Simulation summary

* Re₂Se₃S (P1̄): r2SCAN+rVV10 layer electron affinity 4.16 eV, layer thickness between outermost nuclei 3.45 Å, layer strain when freed 0.0 %, layer spacing in the crystal 6.35 Å, shortest contact between layers 3.60 Å
* Bi₂MnTe₄ (R3̄m): r2SCAN+rVV10 layer electron affinity 3.99 eV, layer net moment 5 μB per formula unit, layer thickness between outermost nuclei 10.86 Å, layer strain when freed -0.3 %, layer spacing in the crystal 13.91 Å, shortest contact between layers 3.95 Å